tetragonal Co4Pd3 in I4/mmm; PBEsol; current-weighted electron mean free path at room temperature: 47 nm; conductivity spin polarization (σ_maj − σ_min)/(σ_maj + σ_min): 89 %